Computed values

DFT-r2SCAN run on BaSrTi2O6 (R3m) finished: piezoelectric d coefficient for hydrostatic loading = 29.3 pC/N, minimum principal piezoelectric strain coefficient for a field along the polar axis = 5.9 pC/N, highest piezoelectric charge constant in shear = 338.8 pC/N, maximum thickness-shear mode (TSM) coupling k² = 74.0 %
DFT-r2SCAN run on Rb3NbO4 (Pmn21) finished: piezoelectric d coefficient for hydrostatic loading = 8.2 pC/N, minimum principal piezoelectric strain coefficient for a field along the polar axis = -19.3 pC/N, highest piezoelectric charge constant in shear = 52.9 pC/N, maximum thickness-shear mode (TSM) coupling k² = 25.8 %
DFT-r2SCAN run on hafnium zirconate (#119) finished: piezoelectric d coefficient for hydrostatic loading = 0.0 pC/N, highest piezoelectric charge constant in shear = 2.4 pC/N, maximum thickness-shear mode (TSM) coupling k² = 0.1 %
DFT-r2SCAN run on TmAl3(BO3)4 (R32) finished: piezoelectric d coefficient for hydrostatic loading = 0.0 pC/N, highest piezoelectric charge constant in shear = 11.3 pC/N, maximum thickness-shear mode (TSM) coupling k² = 9.5 %
DFT-r2SCAN run on K₂Pb₂O₃ (#199) finished: piezoelectric d coefficient for hydrostatic loading = 0.0 pC/N, highest piezoelectric charge constant in shear = 0.9 pC/N, maximum thickness-shear mode (TSM) coupling k² = 0.0 %